Calculated properties

formula & space group & method & remark & mean electron mass [m_e] \\
\hline
Pb$_3$HgS$_2$Se$_2$ & R3m, rhombohedral & r²SCAN & doubtful & 0.24 \\
barium calcium gallium oxide (Ba$_2$CaGa$_2$O$_6$) & I4/mmm, tetragonal & r²SCAN & - & 0.39 \\
barium cobalt plutonium oxide (Ba$_3$CoPu$_2$O$_9$) & P$\bar{3}$m1, trigonal & r2SCAN+U & - & 31.00 \\
zirconium tin selenide (ZrSnSe$_3$) & C2/m, monoclinic & r2SCAN+rVV10 & - & 0.57 \\